Simulation summary

Q: What does DFT (LDA) give for MnAg2AuS4 (I-42m, #121) (remark: doubtful: it includes the strain energy of another functional's geometry)?
A: The enthalpy of mixing ΔH_mix from the I-42m end members MnAg3S4 and MnAu3S4 is -3.213 meV atom⁻¹.